First-principles data

r2SCAN + SOC run on Ca4AsPO (I4mm) finished: S_undoped(900 K) = -412 uV/K
HSE06 + SOC run on Bi2S5Te (Cmcm) finished: undoped thermopower at 300 K with ∇T along a = -519 uV/K, undoped thermopower at 600 K with ∇T along a = -342 uV/K, undoped thermopower at 900 K with ∇T along a = -259 uV/K, Seebeck tensor component Sbb at 300 K without doping = 563 uV/K, Seebeck tensor component Sbb at 600 K without doping = 326 uV/K, Seebeck tensor component Sbb at 900 K without doping = 258 uV/K
r2SCAN + SOC run on Cu2ZnSnSe3S (Cm) (remark: The undoped crystal's own electrons and holes change the coefficient by 10 μV/K or more up to 10¹⁹ per cm³ at 300 K, up to 10²⁰ at 600 K and up to 10²⁰ at 900 K, and the second set's often at heavier doping and lower temperature too. Those values, of which some even have their sign reversed, hang on the gap, and on giving electrons and holes the same relaxation time. r2SCAN usually makes a gap too narrow. HSE06 gives these bands a gap of 0.68 eV) finished: S_undoped(300 K) = -75 uV/K, S_undoped(600 K) = -62 uV/K, S_undoped(900 K) = -60 uV/K
HSE06 + SOC run on BiS6Sb3 (P21/m) finished: S_undoped(600 K) = -637 uV/K, S_undoped(900 K) = -387 uV/K
r2SCAN + SOC run on Ag6CaF8 (R-3) (remark: The undoped crystal's own electrons and holes change the coefficient by 10 μV/K or more up to 10¹⁸ per cm³ at 600 K and up to 10¹⁹ at 900 K, and the second set's often at heavier doping and lower temperature too. Those values, of which some even have their sign reversed, hang on the gap, and on giving electrons and holes the same relaxation time. r2SCAN usually makes a gap too narrow. HSE06 gives these bands a gap of 2.36 eV; The holes are so heavy that they may hop rather than move in bands, which the calculation assumes) finished: undoped thermopower at 600 K with ∇T along a = -848 uV/K, undoped thermopower at 900 K with ∇T along a = -574 uV/K, thermopower S (undoped, c direction, 600 K) = -857 uV/K, thermopower S (undoped, c direction, 900 K) = -579 uV/K
r2SCAN + SOC run on InSb2S4Cl (C2/m) finished: intrinsic Seebeck coefficient along the direction of highest electrical conductivity at 900 K = -743 uV/K, thermoelectric power of the undoped crystal along its second-best conducting axis at 900 K = -41 uV/K, zero-doping Seebeck coefficient at 900 K in the third most conductive principal direction = -181 uV/K
r2SCAN + SOC run on NiSi64 (P-43m) (remark: The undoped crystal's own electrons and holes change the coefficient by 10 μV/K or more up to 10¹⁸ per cm³ at 600 K and up to 10¹⁹ at 900 K, and the second set's often at heavier doping and lower temperature too. Those values, of which some even have their sign reversed, hang on the gap, and on giving electrons and holes the same relaxation time. HSE06 gives these bands a gap of 0.98 eV) finished: S_undoped(300 K) = 1 uV/K, S_undoped(600 K) = -20 uV/K, S_undoped(900 K) = -66 uV/K
r2SCAN + SOC run on K2S3Ti (C2/c) finished: S_undoped(900 K) = 128 uV/K